Calculated properties

formula & symmetry & theory & remark & magnetic moment [μB per formula unit] \\
\hline
Ce2PdN2H2 & I4/mmm & r2SCAN & - & 0.00 \\
triclinic FrWCl$_7$ & P1 & r2SCAN & the magnetic order is undecided & 0.00 \\
MgYCo4 & F-43m & WC & - & 4.53 \\
cubic WPtBe$_4$ & F$\bar{4}$3m & r2SCAN & - & 0.00 \\
rhombohedral LiRh$_7$O$_{12}$ & R3 & r2SCAN & the magnetic order is undecided & 0.00 \\
orthorhombic Ag$_2$HgF$_4$ & Pbam & r2SCAN+rVV10 & - & 0.00 \\
cubic Mn$_3$Ge & Fm$\bar{3}$m & HSE06 & another spin order may be lower & 12.33 \\
monoclinic Zr$_2$WN$_4$ & P2$_1$/m & r2SCAN & - & 0.00 \\
cubic Ti(CO$_3$)$_2$ & Pa$\bar{3}$ & r2SCAN & - & 0.00 \\
NaSbTe2 & P63mc & r2SCAN & - & 0.00 \\
monoclinic Mn$_3$In$_2$Al & P2/m & r2SCAN & another spin order may be lower & 10.64 \\
tetragonal Hf$_2$N$_2$Po & P$\bar{4}$m2 & r2SCAN & - & 0.00 \\
CrAu8In2 & Immm & r2SCAN & - & 0.00 \\
orthorhombic Hf$_4$ZrSn$_2$Sb$_2$ & Cmcm & r2SCAN+rVV10 & - & 0.00 \\
orthorhombic AgAlSi$_2$P$_4$ & Pmn2$_1$ & HSE06+D3 & - & 0.00 \\
monoclinic KFeSe$_2$ & C2/m & r2SCAN & - & 0.00 \\
monoclinic Sc$_4$SbSeI$_4$ & P2/m & r2SCAN & - & 0.00 \\
Ru2IrPt2Au2 & Pnma & r2SCAN & - & 0.00 \\
Cs3Ag3P2 & P63/mmc & r2SCAN & - & 0.00 \\
cubic LaIrSi & P2$_1$3 & r2SCAN & - & 0.00 \\
Ti5VC3 & C2/m & r2SCAN & - & 0.29 \\
monoclinic Ca$_7$Zr$_4$NbO$_{16}$ & Cm & r2SCAN & the magnetic order is undecided & 0.00 \\
cubic Sr$_6$PbO$_8$ & Fm$\bar{3}$m & HSE06 & - & 0.00 \\
BaZn2Al2 & I4/mmm & r2SCAN+rVV10 & - & 0.00 \\